Computed values

When cubic Rb2NpNbO6 [Fm-3m, No. 225] is calculated with r2SCAN, the total spin moment is 0.00 μB/formula unit.

When rhombohedral Ba2IrCl [R-3m, No. 166] is calculated with r2SCAN+rVV10, the net magnetic moment is 0.00 μB/formula unit.

We ran r2SCAN on RbZn2As2H [P3m1] and found that its magnetic moment is 0.00 μB per formula unit.

We ran r2SCAN on tetragonal W7Ge2 [I4/mmm, No. 139] and found that its magnetic moment per formula unit is 0.00 μB.

We ran HISS on tetragonal WCoNi2Ge2 [P4mm, No. 99] (remark: another spin order may be lower) and found that its net magnetic moment per formula unit is 2.97 μB.

When cubic BaSrLuFeO6 [F-43m, No. 216] is calculated with HSE06 (remark: another spin order may be lower), the net moment per formula unit is 3.0 μB.

When Np2GeSe [R-3m] is calculated with r2SCAN, the total spin moment per formula unit is 0.00 μB.

We ran r2SCAN on trigonal Ag2Cr2TiSe6 [P-31m, No. 162] and found that its total magnetic moment is 0.00 μB per formula unit.

When monoclinic Co3NiSi2 [Pm, No. 6] is calculated with SCAN (remark: another spin order may be lower), the magnetic moment per formula unit is 2.23 μB.

We ran r2SCAN on Al4As6O21 [P-62c] and found that its total magnetic moment is 0.00 μB per formula unit.

We ran PBE on trigonal Li2Ni3Al7 [P-3m1, No. 164] and found that its total magnetic moment is 0.00 μB per formula unit.

When FePd3B [Pnma] is calculated with r2SCAN, the total magnetic moment is 0.00 μB per formula unit.

When tetragonal GaSi2Sb [I-42d, No. 122] is calculated with r2SCAN+rVV10, the magnetic moment is 0.00 μB per formula unit.

When tetragonal AlNiPt2 [P4/mmm, No. 123] is calculated with vdW-DF-C09, the total magnetic moment is 0.42 μB per formula unit.

When monoclinic CaSnGe4Te6 [Cm, No. 8] is calculated with rev-vdW-DF2, the net magnetic moment is 0.00 μB per formula unit.

We ran mBEEF on rhombohedral PdNiCl6 [R-3, No. 148] (remark: not the ground state) and found that its total magnetic moment is 2.0 μB/formula unit.

We ran r2SCAN on rhombohedral NaCuV2O6 [R3, No. 146] and found that its magnetic moment per formula unit is 0.00 μB.

When Cd2BeO3 [Cmc21] is calculated with r2SCAN, the net moment is 0.00 μB per formula unit.

We ran r2SCAN on tetragonal Ir2VAl [P4/mmm, No. 123] and found that its total magnetic moment is 0.00 μB/formula unit.

We ran r2SCAN+rVV10 on monoclinic ZnSb2F8 [C2/m, No. 12] and found that its total magnetic moment per formula unit is 0.00 μB.

We ran r2SCAN on NpF4 [C2/m] and found that its net magnetic moment per formula unit is 0.00 μB.

We ran r2SCAN0 on monoclinic Mn2Al3Si3O11(OH)3 [P21/m, No. 11] (remark: in its own antiferromagnetic order) and found that its net magnetic moment is 0.00 μB per formula unit.

When CrFe3 [Pm-3n] is calculated with WC (remark: doubtful), the net magnetic moment is 5.36 μB/formula unit.

When monoclinic K3GdF6 [P21/c, No. 14] is calculated with r2SCAN+D3, the magnetic moment is 7.0 μB per formula unit.

We ran PBE on Ti2CrN3 [Immm] and found that its magnetic moment is 1.99 μB per formula unit.

When rhombohedral BaLaAlHfO6 [R3, No. 146] is calculated with r2SCAN, the magnetic moment per formula unit is 0.00 μB.

When orthorhombic RuCoNiCu2Al5 [Amm2, No. 38] is calculated with LDA, the total spin moment per formula unit is 0.00 μB.

We ran r2SCAN on Ni7Rh4H4 [I4/mmm] (remark: the magnetic order is undecided) and found that its total magnetic moment is 6.66 μB/formula unit.

When cubic MgRh2Ge [Fm-3m, No. 225] is calculated with r2SCAN, the net moment is 0.00 μB per formula unit.

When hexagonal KAgTe [P63/mmc, No. 194] is calculated with PBE, the magnetic moment is 0.00 μB per formula unit.

We ran r2SCAN+D4 on orthorhombic (Cl2)2·H2O [Fdd2, No. 43] and found that its magnetic moment is 0.00 μB/formula unit.

We ran r2SCAN on orthorhombic ZnInSbTe [Pmn21, No. 31] and found that its net moment is 0.00 μB/formula unit.